Task: estimate the r2SCAN+U result for KPuTiO6 (space group P-31c).
Answer: electrons per atom (filled shells, K 3p) 6.0, band centre from the valence band top (filled shells, K 3p) -10.72 eV, electrons per atom (filled shells, Pu 6d) 1.5, band centre from the valence band top (filled shells, Pu 6d) -3.44 eV, electrons per atom (filled shells, Pu 5f) 4.7 and band centre from the valence band top (filled shells, Pu 5f) -1.89 eV

Task: estimate the r²SCAN result for hexagonal Sn3Zn6Ba2 (space group P-62m).
Answer: electrons per atom (filled shells, Ba 5p) 6.0, band centre from the Fermi level (filled shells, Ba 5p) -13.85 eV, electrons per atom (filled shells, Zn 3d) 10, band centre from the Fermi level (filled shells, Zn 3d) -7.51 eV, electrons per atom (filled shells, Sn 5s) 1.7 and band centre from the Fermi level (filled shells, Sn 5s) -7.62 eV

Q: What does r²SCAN give for tetragonal ZnAuPd (space group I4mm)?
A: The electrons per atom (filled shells, Pd 4d) is 9.5, the band centre from the Fermi level (filled shells, Pd 4d) is -2.84 eV, the electrons per atom (filled shells, Au 5d) is 9.8, the band centre from the Fermi level (filled shells, Au 5d) is -4.71 eV, the electrons per atom (filled shells, Zn 3d) is 10 and the band centre from the Fermi level (filled shells, Zn 3d) is -7.58 eV.

Task: estimate the r²SCAN result for monoclinic Ir2NiMg8 (space group C2/m).
Answer: electrons per atom (filled shells, Ni 3d) 9.2, band centre from the Fermi level (filled shells, Ni 3d) -1.47 eV, electrons per atom (filled shells, Ir 5d) 8.8 and band centre from the Fermi level (filled shells, Ir 5d) -2.24 eV

Task: estimate the r2SCAN+rVV10 result for monoclinic C5H5CdIN6O (space group P2_1/c).
Answer: electrons per atom (filled shells, N 2p) 3.3, band centre from the valence band top (filled shells, N 2p) -4.22 eV, electrons per atom (filled shells, H 1s) 0.5, band centre from the valence band top (filled shells, H 1s) -6.42 eV, electrons per atom (filled shells, I 5p) 5.6 and band centre from the valence band top (filled shells, I 5p) -0.29 eV

Task: estimate the r²SCAN result for AuSb2As (space group Cm).
Answer: electrons per atom (filled shells, Au 5d) 9.6, band centre from the Fermi level (filled shells, Au 5d) -4.91 eV, electrons per atom (filled shells, Sb 5s) 1.8, band centre from the Fermi level (filled shells, Sb 5s) -9.17 eV, electrons per atom (filled shells, Sb 5p) 3.1 and band centre from the Fermi level (filled shells, Sb 5p) -3.44 eV

Q: What does r²SCAN give for orthorhombic Cu5Pt5La2 (space group Pmmm)?
A: The electrons per atom (filled shells, Cu 3d) is 9.7 and the band centre from the Fermi level (filled shells, Cu 3d) is -2.97 eV.

Q: What does r²SCAN give for tetragonal InCuPt6 (space group P4/mmm)?
A: The electrons per atom (filled shells, Pt 5d) is 9.0, the band centre from the Fermi level (filled shells, Pt 5d) is -3.32 eV, the electrons per atom (filled shells, Cu 3d) is 9.7, the band centre from the Fermi level (filled shells, Cu 3d) is -2.32 eV, the electrons per atom (filled shells, In 5s) is 1.1 and the band centre from the Fermi level (filled shells, In 5s) is -7.10 eV.

Q: What does r²SCAN give for orthorhombic SrSF (space group Cmce)?
A: The electrons per atom (filled shells, S 3p) is 4.7, the band centre from the valence band top (filled shells, S 3p) is -3.11 eV, the electrons per atom (filled shells, F 2p) is 5.8 and the band centre from the valence band top (filled shells, F 2p) is -5.94 eV.

Q: What does r²SCAN give for monoclinic HgBaK2F6 (space group P2_1/c)?
A: The electrons per atom (filled shells, K 3p) is 6.0, the band centre from the valence band top (filled shells, K 3p) is -10.73 eV, the electrons per atom (filled shells, Ba 5p) is 5.9, the band centre from the valence band top (filled shells, Ba 5p) is -9.52 eV, the electrons per atom (filled shells, Hg 5d) is 9.9 and the band centre from the valence band top (filled shells, Hg 5d) is -3.57 eV.

Task: estimate the r²SCAN result for orthorhombic FeWTa14 (space group Cmmm).
Answer: electrons per atom (filled shells, Ta 5d) 4.0, band centre from the Fermi level (filled shells, Ta 5d) -1.85 eV, electrons per atom (filled shells, W 5d) 5.1, band centre from the Fermi level (filled shells, W 5d) -2.04 eV, electrons per atom (filled shells, Fe 3d) 6.7 and band centre from the Fermi level (filled shells, Fe 3d) -2.03 eV

Q: What does r²SCAN give for monoclinic Zn3Cu7 (space group C2/m)?
A: The electrons per atom (filled shells, Cu 3d) is 9.8, the band centre from the Fermi level (filled shells, Cu 3d) is -3.25 eV, the electrons per atom (filled shells, Zn 3d) is 10 and the band centre from the Fermi level (filled shells, Zn 3d) is -7.76 eV.

Task: estimate the r²SCAN result for monoclinic CrPbSeO6 (space group C2).
Answer: electrons per atom (filled shells, Pb 6s) 1.9, band centre from the valence band top (filled shells, Pb 6s) -5.57 eV, electrons per atom (filled shells, Pb 6p) 0.8, band centre from the valence band top (filled shells, Pb 6p) -4.10 eV, electrons per atom (filled shells, Cr 3d) 3.9 and band centre from the valence band top (filled shells, Cr 3d) -2.95 eV

Task: estimate the r²SCAN result for V6AuAs (space group Pm-3).
Answer: electrons per atom (filled shells, V 3d) 4.0, band centre from the Fermi level (filled shells, V 3d) -1.59 eV, electrons per atom (filled shells, Au 5d) 9.4, band centre from the Fermi level (filled shells, Au 5d) -5.96 eV, electrons per atom (filled shells, As 4s) 1.6 and band centre from the Fermi level (filled shells, As 4s) -12.56 eV

Task: estimate the r²SCAN result for tetragonal Ni4Sr2GeP3 (space group P-4m2).
Answer: electrons per atom (filled shells, P 3p) 4.1 and band centre from the Fermi level (filled shells, P 3p) -4.00 eV

Q: What does r2SCAN+rVV10 give for trigonal WLa2Te6O18 (space group P3c1)?
A: The electrons per atom (filled shells, La 5d) is 1.1, the band centre from the valence band top (filled shells, La 5d) is -3.35 eV, the electrons per atom (filled shells, La 4f) is 0.2, the band centre from the valence band top (filled shells, La 4f) is -2.35 eV, the electrons per atom (filled shells, W 5d) is 3.1 and the band centre from the valence band top (filled shells, W 5d) is -4.23 eV.

Task: estimate the r2SCAN+U result for orthorhombic SnFeCdO4 (space group Imma).
Answer: electrons per atom (filled shells, Sn 5p) 0.9, band centre from the Fermi level (filled shells, Sn 5p) -5.58 eV, electrons per atom (filled shells, O 2p) 5.2 and band centre from the Fermi level (filled shells, O 2p) -4.20 eV

Q: What does r²SCAN give for orthorhombic In2ZrLa (space group Pmmm)?
A: The electrons per atom (filled shells, In 5s) is 1.1, the band centre from the Fermi level (filled shells, In 5s) is -5.76 eV, the electrons per atom (filled shells, In 5p) is 2.1 and the band centre from the Fermi level (filled shells, In 5p) is -2.23 eV.

Q: What does r²SCAN give for TiTa6W5 (space group Immm)?
A: The electrons per atom (filled shells, Ti 3d) is 2.8, the band centre from the Fermi level (filled shells, Ti 3d) is -1.43 eV, the electrons per atom (filled shells, Ta 5d) is 4.0, the band centre from the Fermi level (filled shells, Ta 5d) is -2.08 eV, the electrons per atom (filled shells, W 5d) is 5.0 and the band centre from the Fermi level (filled shells, W 5d) is -2.03 eV.

Task: estimate the r2SCAN+U result for orthorhombic PuK2Cl5 (space group Pnma).
Answer: electrons per atom (filled shells, K 3p) 6.0, band centre from the valence band top (filled shells, K 3p) -12.52 eV, electrons per atom (filled shells, Pu 6d) 1.8, electrons per atom (filled shells, Pu 5f) 5.2, band centre from the valence band top (filled shells, Pu 5f) -0.59 eV and electrons per atom (filled shells, Cl 3p) 5.5

Task: estimate the r²SCAN result for orthorhombic PbPdNa (space group Fmmm).
Answer: electrons per atom (filled shells, Pd 4d) 9.4, band centre from the Fermi level (filled shells, Pd 4d) -2.83 eV, electrons per atom (filled shells, Pb 6s) 1.7, band centre from the Fermi level (filled shells, Pb 6s) -8.65 eV, electrons per atom (filled shells, Pb 6p) 2.7 and band centre from the Fermi level (filled shells, Pb 6p) -2.61 eV

Q: What does r2SCAN+rVV10 give for orthorhombic arsenic(III) selenide (space group Pnma)?
A: The electrons per atom (filled shells, As 4s) is 1.9, the band centre from the valence band top (filled shells, As 4s) is -10.28 eV, the electrons per atom (filled shells, As 4p) is 2.8, the electrons per atom (filled shells, Se 4p) is 4.3 and the band centre from the valence band top (filled shells, Se 4p) is -2.64 eV.

Q: What does r²SCAN give for LaPdCuAl (space group R3m)?
A: The electrons per atom (filled shells, Cu 3d) is 9.7, the band centre from the Fermi level (filled shells, Cu 3d) is -3.29 eV, the electrons per atom (filled shells, Al 3p) is 2.4 and the band centre from the Fermi level (filled shells, Al 3p) is -2.56 eV.

Task: estimate the r2SCAN+rVV10 result for BaPdZrTe3 (space group P21/m).
Answer: electrons per atom (filled shells, Ba 5p) 6.0, band centre from the Fermi level (filled shells, Ba 5p) -14.08 eV, electrons per atom (filled shells, Pd 4d) 9.4, band centre from the Fermi level (filled shells, Pd 4d) -2.78 eV, electrons per atom (filled shells, Zr 4d) 2.9 and band centre from the Fermi level (filled shells, Zr 4d) -3.01 eV

Task: estimate the r²SCAN result for monoclinic Au8Ge3Bi3 (space group C2/m).
Answer: electrons per atom (filled shells, Au 5d) 9.6, band centre from the Fermi level (filled shells, Au 5d) -4.82 eV, electrons per atom (filled shells, Ge 4s) 1.7, band centre from the Fermi level (filled shells, Ge 4s) -8.38 eV, electrons per atom (filled shells, Ge 4p) 2.8 and band centre from the Fermi level (filled shells, Ge 4p) -3.85 eV

Task: estimate the r²SCAN result for Ti2PdAl3 (space group P63/mmc).
Answer: electrons per atom (filled shells, Ti 3d) 2.8, band centre from the Fermi level (filled shells, Ti 3d) -1.50 eV, electrons per atom (filled shells, Pd 4d) 9.3, band centre from the Fermi level (filled shells, Pd 4d) -4.25 eV, electrons per atom (filled shells, Al 3p) 2.5 and band centre from the Fermi level (filled shells, Al 3p) -3.53 eV

Task: estimate the r²SCAN result for tetragonal CuRh5Y2Si2 (space group P4/mbm).
Answer: electrons per atom (filled shells, Si 3p) 2.7 and band centre from the Fermi level (filled shells, Si 3p) -4.31 eV

Task: estimate the r²SCAN result for SrLa3Cu2O8 (space group Amm2).
Answer: electrons per atom (filled shells, O 2p) 4.9 and band centre from the Fermi level (filled shells, O 2p) -3.10 eV

Task: estimate the r²SCAN result for orthorhombic PuMg2N3 (space group Pnma).
Answer: electrons per atom (filled shells, Pu 6d) 1.9, band centre from the valence band top (filled shells, Pu 6d) -3.95 eV, electrons per atom (filled shells, Pu 5f) 5.1, band centre from the valence band top (filled shells, Pu 5f) -1.34 eV, electrons per atom (filled shells, N 2p) 4.2 and band centre from the valence band top (filled shells, N 2p) -2.92 eV

Task: estimate the r²SCAN result for Sc4SbSe2S (space group P2/m).
Answer: electrons per atom (filled shells, Se 4p) 4.8, band centre from the Fermi level (filled shells, Se 4p) -4.94 eV, electrons per atom (filled shells, S 3p) 4.8 and band centre from the Fermi level (filled shells, S 3p) -5.57 eV

Task: estimate the r2SCAN+rVV10 result for orthorhombic ordered HgTe0.75Se0.25 (space group Pmn2_1).
Answer: electrons per atom (filled shells, Hg 5d) 10, band centre from the Fermi level (filled shells, Hg 5d) -7.02 eV, electrons per atom (filled shells, Te 5s) 1.9, band centre from the Fermi level (filled shells, Te 5s) -11.33 eV, electrons per atom (filled shells, Te 5p) 4.8 and band centre from the Fermi level (filled shells, Te 5p) -2.44 eV

Q: What does r2SCAN+U give for mullite-type Mn2PrO5?
A: The electrons per atom (filled shells, Pr 5d) is 1.2, the band centre from the valence band top (filled shells, Pr 5d) is -3.22 eV, the electrons per atom (filled shells, Mn 3d) is 4.8, the band centre from the valence band top (filled shells, Mn 3d) is -3.58 eV, the electrons per atom (filled shells, O 2p) is 5.0 and the band centre from the valence band top (filled shells, O 2p) is -2.79 eV.